Computed values

Formula; Space group; Method; Result
NbP (niobium phosphide); P-6m2; PBE; "volume of the conventional unit cell (Z = 1) 32.31 Å³; volume per atom 16.15 Å³"
Mo3Ru2Cu3; R32; r2SCAN; "volume of the conventional unit cell (hexagonal axes, Z = 3) 332.2 Å³; volume per atom 13.84 Å³"
InGaTeS; Ima2; MACE-MPA-0 (machine-learned potential); "volume of the conventional unit cell 460.8 Å³; number of formula units Z 4"
Li4Ni3MnFe2W2O16; Cm; r2SCAN+U; "volume of the conventional unit cell 571.8 Å³; number of atoms in the cell 56"
Li5MgPd3GeSb2; Imm2; r2SCAN+rVV10; "volume of the conventional unit cell (Z = 2) 370.1 Å³; volume per atom 15.42 Å³"
NiF3 (nickel trifluoride); R-3; r2SCAN; volume of the conventional unit cell (hexagonal axes, 24 atoms) 255.1 Å³
Nb2Sn3S10; C2/m; rVV10; "volume of the conventional unit cell 694.5 Å³; number of formula units Z 2; volume per atom 23.15 Å³"
YAgZn2; Cmcm; r2SCAN; "volume of the conventional unit cell 303.5 Å³; number of formula units Z 4"
Sc4Pt3Zn; R-3m; r2SCAN; "volume of the conventional unit cell (hexagonal axes, Z = 3) 428.9 Å³; volume per atom 17.87 Å³"
Cu2CoMn3(PO4)6; P1; r2SCAN+U; volume of the conventional unit cell (Z = 1) 419.0 Å³
orthorhombic ruthenium diboride; -; PBEsol; volume of the conventional unit cell (6 atoms) 53.05 Å³
Na2SiAs2; Ibam; r2SCAN+rVV10; volume of the conventional unit cell (20 atoms) 469.6 Å³
Y7Au2Te2; Imm2; PBE; "volume of the conventional unit cell 621.9 Å³; number of formula units Z 2"
Co3Ge2; P-6m2; PBE; "volume of the conventional unit cell (Z = 1) 65.10 Å³; volume per atom 13.02 Å³"
Pt3Ir5Si8; Cm; PET-OMat-S (machine-learned potential); "volume of the conventional unit cell 475.1 Å³; number of formula units Z 2"
CdMg2O3; P3m1; TM; volume of the conventional unit cell (Z = 1) 79.68 Å³